Within PBE+U, FeNb2VO8 in #44 is found to have a volume of the unit cell of 278.9 Å³ and a number of formula units Z of 2. Rb2YPd5As2 in Cmcm was studied in r²SCAN, where its volume of the unit cell (40 atoms) equals 906.0 Å³. ScBN2 in #11 was studied in r2SCAN+D3(BJ), where its volume of the unit cell equals 78.72 Å³ and its number of formula units Z equals 2. Within r2SCAN+rVV10, Ti5TaC4 in #156 is found to have a volume of the unit cell (Z = 1) of 123.9 Å³. WMo in #65 was studied in GGA-PBE, where its volume of the unit cell equals 63.85 Å³ and its number of formula units Z equals 2. Within PET-OMat-S (machine-learned potential), CaHgGe in #129 is found to have a volume of the unit cell (Z = 2) of 148.1 Å³ and a volume per atom of 24.68 Å³. Within GGA-PBEsol, fcc lanthanum metal is found to have a volume of the unit cell (4 atoms) of 134.8 Å³ and a volume per atom of 33.70 Å³. TiPtSi in F-43m was studied in r²SCAN, where its volume of the unit cell equals 202.0 Å³ and its number of formula units Z equals 4. TiTa2W4 in #12 was studied in EAM (force field), where its volume of the unit cell equals 231.9 Å³ and its number of formula units Z equals 2. Within HISS+SOC, Ta2Ti2GeSi in P4mm is found to have a volume of the unit cell of 93.83 Å³ and a number of formula units Z of 1. Within HSE03, LiPt2 in #227 is found to have a volume of the unit cell of 401.7 Å³, a number of formula units Z of 8 and a volume per atom of 16.74 Å³. Ta2AlC MAX phase in #194 was studied in r²SCAN, where its volume of the unit cell equals 113.9 Å³ and its number of formula units Z equals 2. Within MACE-MPA-0 (machine-learned potential), TaGe2Sb in R3m (remark: doubtful: it relaxed to a cell whose proportions differ from the given one's by over 8%) is found to have a volume of the unit cell (hexagonal axes) of 255.9 Å³, a number of formula units Z of 3 and a volume per atom of 21.33 Å³. Within MACE-MPA-0 (machine-learned potential), ZnHfO3 in #161 (remark: doubtful) is found to have a volume of the unit cell (hexagonal axes, 30 atoms) of 361.9 Å³. Ca4MgCu in #216 was studied in r²SCAN, where its volume of the unit cell equals 3091 Å³, its number of atoms in the cell equals 96 and its volume per atom equals 32.20 Å³. K2PtRh2O6 in #12 was studied in r²SCAN, where its volume of the unit cell (22 atoms) equals 301.2 Å³. Within r²SCAN, wolframite-type ScTaO4 in P2/c is found to have a volume of the unit cell (12 atoms) of 140.7 Å³ and a volume per atom of 11.73 Å³. Within r2SCAN+SOC, ZnMgPtSb in #216 is found to have a volume of the unit cell (Z = 4) of 289.2 Å³. Nb3CrC4 in #221 was studied in AM05, where its volume of the unit cell equals 85.12 Å³ and its number of atoms in the cell equals 8. Within GGA-PBEsol, Li4Au2AgAl in #166 is found to have a volume of the unit cell (hexagonal axes, Z = 3) of 343.5 Å³. Ga3O3N in R-3m was studied in r²SCAN, where its volume of the unit cell (hexagonal axes, Z = 6) equals 430.1 Å³ and its volume per atom equals 10.24 Å³. Within r2SCAN+rVV10, europium ditelluride in #140 is found to have a volume of the unit cell of 386.6 Å³ and a number of atoms in the cell of 12. SnPbZrRuO6 in #44 was studied in GGA-PBEsol, where its volume of the unit cell (20 atoms) equals 263.6 Å³. Within r²SCAN, CsTl2TaS4 in #121 is found to have a volume of the unit cell of 510.4 Å³ and a number of formula units Z of 2.